DFT results

- orthorhombic ordered CrAs$_{0.5}$P$_{0.5}$ (space group Pmmn, #59): DFT (r2SCAN) largest spin moment within a sphere 2.64 μB, best other order less best altermagnet -28 meV per magnetic atom